Calculated properties

Q: What does r²SCAN+rVV10 give for MgAl₂O₄ (111) on BiNbO₄ (010)?
A: The work of interfacial separation is 2.70 J/m^2, the minimum interfacial distance is 1.69 Å and the interfacial dipole energy is -1.39 eV.

Task: estimate the r²SCAN+rVV10 result for I41md NbAs(101) on Fm-3m HfO2(111) (remark: this method failed a lab check: work of separation).
Answer: work of interfacial separation 1.37 J/m^2

Q: What does r²SCAN+rVV10 give for P63/mmc MoS2(0001) on Fm-3m GeTe(111)?
A: The work of interfacial separation is 0.325 J/m^2, the minimum interfacial distance is 3.01 Å and the interfacial dipole energy is 0.162 eV.

Q: What does r²SCAN+rVV10 give for Fm-3m Ag(110) on F-43m BP(110), fit 2 (remark: this method failed a lab check: work of separation)?
A: The work of interfacial separation is 1.44 J/m^2.

Q: What does r²SCAN+rVV10 give for YPt₂ (111) on Ta₂C (0001)?
A: The work of interfacial separation is 4.97 J/m^2, the minimum interfacial distance is 2.71 Å and the contact potential Vc is -0.112 eV.

Task: estimate the r²SCAN+rVV10 result for NdSb (100) on ZrN (100).
Answer: work of interfacial separation 1.44 J/m^2, minimum interfacial distance 2.77 Å and contact potential Vc 1.81 eV

Task: estimate the r²SCAN+rVV10 result for Im-3m Li(110) on I4/m Ti4O5(001), fit 2.
Answer: work of interfacial separation 1.63 J/m^2, minimum interfacial distance 1.89 Å and contact potential Vc 1.18 eV

Q: What does r²SCAN+rVV10 give for Bi₂TeO₅ (100) on PdS₂ (001)?
A: The work of interfacial separation is 0.352 J/m^2, the minimum interfacial distance is 2.95 Å and the interfacial dipole energy is -0.0500 eV.